Computed values

formula, symmetry, method, remark, result
C2 In1 Se1 Zr4, #187, DFT-LDA, -, heat of formation -1.07 eV atom⁻¹
Cs1 F6 O1 Re1, #14, r²SCAN, -, "ratio of bulk modulus to shear modulus 2.12; speed of sound (longitudinal) 2.24 km s⁻¹; transverse speed of sound 1.21 km s⁻¹; Debye sound velocity v_D 1.35 km s⁻¹; T_Debye 156 K; κ_L,min 0.39 W/m·K"
Ni1 O1 S1 Sr1, #129, r²SCAN, -, V_zz(Sr) 9.73 ×10²¹ V/m²; η_Q(Sr) 0.02; size of the Sr NMR quadrupolar coupling C_Q 71.8 MHz; highest NQR transition frequency for Sr 12.0 MHz; V_zz(Ni) 5.18 ×10²¹ V/m²; η_Q(Ni) 0.15
Hf4 Ir4 Li6 Mg1 Sn5, #82, r²SCAN, -, bulk modulus B_0 116 GPa
MnNiP4, P2/m, r²SCAN, -, elastic modulus c46 2.0 GPa
Ba1 Cl6 Cs1 Tm1, #163, r2SCAN+rVV10, 4f levels left out, energy above hull (E_hull) 89 meV/atom; calculated density 3.26 g/cm³
Ni3 Sn1 Y4, #25, r²SCAN, -, Sn 5p electron count per atom (filled states) 3.2; occupied Sn 5p band center relative to the Fermi level -2.39 eV
Ti2IrGa, Cmmm, r²SCAN, -, density of states at the Fermi level 0.64 per eV per atom